Ba3Ga2Sn2 (Immm) was studied in r²SCAN, where its single-crystal elastic constant C44 equals 18.0 GPa, its single-crystal elastic constant C55 equals 16.7 GPa and its single-crystal elastic constant C66 equals 31.2 GPa.

Within r²SCAN, Ag5Al6 (Cm) is found to have a single-crystal elastic constant C44 of 33.5 GPa, a single-crystal elastic constant C55 of 39.5 GPa, a single-crystal elastic constant C66 of 32.0 GPa, a single-crystal elastic constant C15 of -7.5 GPa, a single-crystal elastic constant C25 of -1.1 GPa and a single-crystal elastic constant C35 of -4.9 GPa.

Within r2SCAN+rVV10, CsSmSiS4 (P2_12_12_1) is found to have a single-crystal elastic constant C44 of 12.0 GPa, a single-crystal elastic constant C55 of 7.6 GPa and a single-crystal elastic constant C66 of 15.8 GPa.